[r2SCAN] trigonal Na2Ag2Sn (P-3m1): unit-cell volume (Z = 1) = 123.5 Å³
[PET-MAD-S 1.6 (machine-learned potential)] SrAgZn (P4/nmm): unit-cell volume (6 atoms) = 155.6 Å³
[r2SCAN] rhombohedral Lu2SnSe (R-3m): unit-cell volume (hexagonal axes) = 306.9 Å³, number of atoms in the cell = 12, volume per atom = 25.58 Å³
[vdW-DF3-opt1] orthorhombic WRh (Pmma): unit-cell volume = 58.34 Å³, number of atoms in the cell = 4
[Stillinger-Weber (force field)] monoclinic Cd6S5Se (Cm): unit-cell volume = 607.0 Å³, number of formula units Z = 2, volume per atom = 25.29 Å³
[r2SCAN] cubic Zr3Pt3As4 (I-43d): unit-cell volume = 742.0 Å³, number of formula units Z = 4
[r2SCAN] monoclinic Sr3Al2In4 (C2/m): unit-cell volume = 524.8 Å³, number of atoms in the cell = 18
[PET-OMAD-S (machine-learned potential)] Ba2SnTiO6 (P4/mmm): unit-cell volume (Z = 1) = 133.0 Å³
[r2SCAN] HfZr3O (P-1): unit-cell volume = 189.2 Å³, number of formula units Z = 2, volume per atom = 18.92 Å³
[HSE06] TaMn4Pt (F-43m): unit-cell volume = 292.1 Å³, number of formula units Z = 4
[PET-OMat-S (machine-learned potential)] hexagonal MoN (P63/mmc): unit-cell volume = 80.72 Å³, number of formula units Z = 4
[r2SCAN] rhombohedral Y2BiTe (R-3m): unit-cell volume (hexagonal axes, Z = 3) = 365.8 Å³